Compound  Functional  Remark  Result
InxGa1−xN (x = 0.0625)/InxAl1−xN (x = 0.125) heterojunction (substrate: GaN(0001))  HSE06 with spin–orbit coupling  -  electron barrier from the first layer into the second 0.835 eV; calculated first layer's gap 2.962 eV; calculated second layer's gap 4.338 eV
β-Al0.75In0.5Ga0.75O3/β-(AlxGa1−x)2O3 (x = 0.125) heterojunction (substrate: β-Al0.75In0.5Ga0.75O3(001))  a dielectric-dependent hybrid with spin–orbit coupling  -  electron barrier from the first layer into the second 0.020 eV; calculated first layer's gap 4.942 eV; calculated second layer's gap 4.954 eV
AlAs/AlAs0.8125Sb0.1875 on AlAs0.8125Sb0.1875(001)  HSE06 with spin–orbit coupling  -  electron barrier from the first layer into the second 0.0538 eV; hole barrier from the first layer into the second -0.249 eV; calculated first layer's gap 1.84 eV; calculated second layer's gap 1.65 eV
InxGa1−xAs (x = 0.0625)/In0.3125Al0.4375Ga0.25As heterojunction (substrate: GaAs(001))  HSE06 with spin–orbit coupling  -  electron barrier from the first layer into the second 0.190 eV; hole barrier from the first layer into the second 0.156 eV; calculated first layer's gap 1.19 eV; calculated second layer's gap 1.54 eV
BiScO3/SrHfO3 on PbZr0.5Sn0.5O3(001)  a dielectric-dependent hybrid with spin–orbit coupling  this method failed a lab check: barrier for electrons  electron barrier from the first layer into the second 1.905 eV
InxGa1−xN (x = 0.25)/GaN heterojunction (substrate: GaN(0001))  HSE06 with spin–orbit coupling  -  electron barrier from the first layer into the second 0.656 eV; calculated first layer's gap 2.295 eV; calculated second layer's gap 3.223 eV
InxGa1−xP (x = 0.5)/In0.0625Al0.3125Ga0.625As heterojunction (substrate: GaAs(001))  HSE06 with spin–orbit coupling  -  electron barrier from the first layer into the second 0.0269 eV; hole barrier from the first layer into the second -0.322 eV; calculated first layer's gap 1.94 eV; calculated second layer's gap 1.65 eV
InAs1−xPx (x = 0.375)/InP1−xSbx (x = 0.125) heterojunction (substrate: InP(001))  HSE06 with spin–orbit coupling  -  electron barrier from the first layer into the second 0.188 eV; hole barrier from the first layer into the second 0.040 eV; calculated first layer's gap 0.697 eV; calculated second layer's gap 0.925 eV
In0.375Ga0.625As0.8125P0.1875/In0.4375Al0.375Ga0.1875P heterojunction (substrate: GaAs(001))  HSE06 with spin–orbit coupling  -  electron barrier from the first layer into the second 0.379 eV; hole barrier from the first layer into the second 0.735 eV; calculated first layer's gap 1.04 eV; calculated second layer's gap 2.15 eV
InAs/Al0.625Ga0.375As0.5Sb0.5 heterojunction (substrate: InP(001))  HSE06 with spin–orbit coupling  -  electron barrier from the first layer into the second 1.205 eV; hole barrier from the first layer into the second 0.034 eV; calculated first layer's gap 0.319 eV; calculated second layer's gap 1.558 eV
InAs/AlAs1−xSbx (x = 0.75) heterojunction (substrate: GaSb(001))  HSE06 with spin–orbit coupling  -  electron barrier from the first layer into the second 1.219 eV; hole barrier from the first layer into the second -0.101 eV; calculated first layer's gap 0.263 eV; calculated second layer's gap 1.380 eV
GaAs1−xSbx (x = 0.0625)/Ge heterojunction (substrate: GaAs0.875Sb0.125(110))  HSE06 with spin–orbit coupling  this method failed a lab check: barrier for electrons  electron barrier from the first layer into the second 0.0121 eV
Ge/Si1−xSnx (x = 0.125) heterojunction (substrate: Ge(001))  HSE06 with spin–orbit coupling  -  electron barrier from the first layer into the second -0.484 eV; calculated first layer's gap 0.716 eV
HgxCd1−xSe (x = 0.3125)/Hg0.1875Zn0.8125Se0.0625Te0.9375 heterojunction (substrate: CdSe0.75Te0.25(110))  HSE06 with spin–orbit coupling  -  electron barrier from the first layer into the second 1.08 eV; hole barrier from the first layer into the second -0.540 eV; calculated first layer's gap 0.724 eV; calculated second layer's gap 1.27 eV
β-In0.5Ga1.5O3/β-Al0.75In0.5Ga0.75O3 on β-Al0.75In0.5Ga0.75O3(−201)  a dielectric-dependent hybrid with spin–orbit coupling  -  electron barrier from the first layer into the second 0.364 eV; calculated first layer's gap 4.542 eV; calculated second layer's gap 4.957 eV
AlAs/Al0.5625Ga0.4375As0.4375P0.5625 heterojunction (substrate: GaAs(001))  HSE06 with spin–orbit coupling  -  electron barrier from the first layer into the second -0.043 eV; hole barrier from the first layer into the second -0.071 eV; calculated first layer's gap 1.971 eV; calculated second layer's gap 1.858 eV
ZnxCd1−xSe (x = 0.5)/HgxCd1−xS (x = 0.375) heterojunction (substrate: Zn0.75Cd0.25Se(001))  HSE06 with spin–orbit coupling  -  electron barrier from the first layer into the second -0.708 eV; hole barrier from the first layer into the second 0.307 eV; calculated first layer's gap 1.73 eV; calculated second layer's gap 1.33 eV
BaZrxTi1−xO3 (x = 0.5)/BaSnxGe1−xO3 (x = 0.25) heterojunction (substrate: BaHf0.5Ti0.5O3(001))  a dielectric-dependent hybrid with spin–orbit coupling  this method failed a lab check: barrier for electrons  electron barrier from the first layer into the second -2.035 eV
GaAs0.5Sb0.5/AlAs0.9375Sb0.0625 on InP(001)  HSE06 with spin–orbit coupling  -  electron barrier from the first layer into the second 0.103 eV; hole barrier from the first layer into the second 0.715 eV; calculated first layer's gap 0.741 eV; calculated second layer's gap 1.56 eV
InxGa1−xAs (x = 0.75)/In0.5Al0.5As0.0625P0.9375 heterojunction (substrate: InP(001))  HSE06 with spin–orbit coupling  -  electron barrier from the first layer into the second 0.770 eV; hole barrier from the first layer into the second 0.578 eV; calculated first layer's gap 0.448 eV; calculated second layer's gap 1.80 eV
NaTaO3/AgTaO3 heterojunction (substrate: LaGaO3(001))  a dielectric-dependent hybrid with spin–orbit coupling  this method failed a lab check: barrier for electrons  electron barrier from the first layer into the second -0.280 eV
In0.25Ga0.75As0.1875P0.8125/InxAl1−xAs (x = 0.0625) heterojunction (substrate: In0.125Al0.875As(001))  HSE06 with spin–orbit coupling  -  electron barrier from the first layer into the second 0.0408 eV; hole barrier from the first layer into the second 0.249 eV; calculated first layer's gap 1.65 eV; calculated second layer's gap 1.93 eV
GaAs0.0625P0.6875Sb0.25/Al0.5Ga0.5As0.8125P0.1875 heterojunction (substrate: In0.3125Al0.6875P(110))  HSE06 with spin–orbit coupling  -  electron barrier from the first layer into the second -0.058 eV; hole barrier from the first layer into the second 0.438 eV; calculated first layer's gap 1.539 eV; calculated second layer's gap 1.919 eV
ZnS/AlP heterojunction (substrate: Al0.3125Ga0.6875P(110))  HSE06 with spin–orbit coupling  this method failed a lab check: barrier for electrons  electron barrier from the first layer into the second -0.372 eV